Simulation summary

We ran GGA-PBE on AgTe2Tl (I-4m2) and found that its unit cell volume is 242.2 Å³ and its number of atoms in the cell is 8. When Zr4CN (Cmmm) is calculated with AM05, the unit cell volume is 194.0 Å³, the number of atoms in the cell is 12 and the volume per atom is 16.17 Å³. We ran vdW-DF2 on Ba2PdSe (R-3m) and found that its unit cell volume (hexagonal axes, 12 atoms) is 469.9 Å³. When CaCo2Ga2 (P4/nmm) is calculated with r2SCAN meta-GGA, the unit cell volume (Z = 2) is 165.8 Å³ and the volume per atom is 16.58 Å³. We ran r2SCAN+SOC on GeSSc2 (R-3m) and found that its unit cell volume (hexagonal axes, 12 atoms) is 233.7 Å³. We ran r2SCAN+U on brannerite O6Ti2U and found that its unit cell volume is 226.4 Å³ and its number of atoms in the cell is 18. We ran BLYP on reedmergnerite (BNaO8Si3) and found that its unit cell volume is 313.0 Å³, its number of formula units Z is 2 and its volume per atom is 12.04 Å³. When KNaSe2Zn (C2/c) is calculated with GGA-PBEsol, the unit cell volume (Z = 4) is 549.6 Å³ and the volume per atom is 27.48 Å³. We ran HSE06 hybrid DFT on F6TaTl (R-3) and found that its unit cell volume (hexagonal axes, Z = 3) is 441.1 Å³. When CdV2O6 (Pbcn) is calculated with HSEsol, the unit cell volume is 385.9 Å³ and the number of formula units Z is 4. We ran r2SCAN meta-GGA on ScZr7C8 (Fm-3m) and found that its unit cell volume is 833.9 Å³ and its number of atoms in the cell is 64. When MgMnNi4O7 (C2/m) is calculated with HSE06 hybrid DFT, the unit cell volume is 496.1 Å³, the number of atoms in the cell is 52 and the volume per atom is 9.540 Å³. When NbV6 (R-3) is calculated with PET-OMat-S (machine-learned potential), the unit cell volume (hexagonal axes, 21 atoms) is 298.5 Å³. We ran GGA-PBEsol on AsBInSb (Pmm2) and found that its unit cell volume is 91.89 Å³ and its number of formula units Z is 1. When FeLuZn4 (F-43m) is calculated with r2SCAN meta-GGA, the unit cell volume is 363.6 Å³ and the number of atoms in the cell is 24. When CGaMo2 (R3m) is calculated with r2SCAN meta-GGA, the unit cell volume (hexagonal axes) is 157.7 Å³ and the number of atoms in the cell is 12. We ran r2SCAN meta-GGA on Mo3ReBe8 (P3m1) and found that its unit cell volume (Z = 1) is 122.2 Å³. When CaLa2NPt (P4/mmm) is calculated with r2SCAN meta-GGA, the unit cell volume is 117.7 Å³ and the number of atoms in the cell is 5. We ran rev-vdW-DF2 on nickel thiogallate (NiGa2S4) (C2/m) and found that its unit cell volume is 272.2 Å³ and its number of formula units Z is 2. When F6GaNb (R-3) is calculated with r2SCAN meta-GGA, the unit cell volume (hexagonal axes, 24 atoms) is 543.5 Å³. When Pt3Ta (Fm-3m) is calculated with GGA-PBEsol, the unit cell volume (16 atoms) is 251.5 Å³ and the volume per atom is 15.72 Å³. We ran r2SCAN meta-GGA on RbPN2 (C2/c) and found that its unit cell volume is 284.3 Å³ and its number of formula units Z is 4. We ran r2SCAN+rVV10 on Bi2Cl8Hg3S2 (C2/m) and found that its unit cell volume is 795.0 Å³ and its number of formula units Z is 2. When As4GeHg2Sn (I-4) is calculated with BEEF-vdW, the unit cell volume is 462.9 Å³, the number of formula units Z is 2 and the volume per atom is 28.93 Å³. When PdAuPb8 (C222) is calculated with GGA-PBEsol, the unit cell volume is 550.7 Å³, the number of formula units Z is 2 and the volume per atom is 27.53 Å³. When Cd2HgS2Te (Cm) is calculated with DFT-LDA, the unit cell volume is 317.2 Å³, the number of atoms in the cell is 12 and the volume per atom is 26.43 Å³. When GeO6SnZn2 (R3) is calculated with r2SCAN meta-GGA, the unit cell volume (hexagonal axes) is 318.4 Å³, the number of atoms in the cell is 30 and the volume per atom is 10.61 Å³. We ran HSE06+D3 on AgHg2GaTe4 (I-42m) and found that its unit cell volume (Z = 2) is 500.6 Å³. When Cs2CuF6K double perovskite is calculated with r2SCAN+U, the unit cell volume is 715.6 Å³ and the number of formula units Z is 4. We ran GGA-PBEsol on Ru3Sc2Ta (P4/mmm) and found that its unit cell volume is 94.62 Å³ and its number of atoms in the cell is 6. When MoNbO8V2 (Pmmm) is calculated with GGA-PBE, the unit cell volume is 131.7 Å³ and the number of atoms in the cell is 12. When LaLuS3 (Pnma) is calculated with r2SCAN meta-GGA, the unit cell volume (Z = 4) is 487.0 Å³.